1. Ca₅(BO₃)₃F in Cm: r2SCAN (remark: without LO-TO splitting) highest-frequency Γ mode without LO–TO splitting 1341 cm^-1